Calculated properties

SrSbTe2F [P4/nmm] was studied in r2SCAN+rVV10, where its electric field gradient Vzz at F equals -0.44 ×10²¹ V/m² and its (Vxx − Vyy)/Vzz at the F site equals 0.00.
triclinic Yb(IO₃)₃·2H₂O [P1̄] was studied in r2SCAN+rVV10, where its bulk modulus B0 equals 34 GPa.